Hf3Si5C8 (space group P3m1) by DFT (r2SCAN) → unit cell volume 197.8 Å³, number of atoms in the cell 16
In (space group Pm-3n) by DFT (r2SCAN) → unit cell volume (8 atoms) 216.3 Å³, volume per atom 27.03 Å³
ZrS2 (space group P21/c) by GFN1-xTB (tight binding) → volume of the unit cell (12 atoms) 253.1 Å³
Na3Li5Si2O8 (space group Cc) by DFT (r2SCAN) → unit cell volume 1529 Å³, number of formula units Z 8, volume per atom 10.62 Å³